DFT results

compound  space group  case  functional  relative change in the (110) interplanar spacing [%]
InBN2  P-4m2, no. 115  +1% biaxial strain in the (110) plane  DFT-PBEsol  -1.052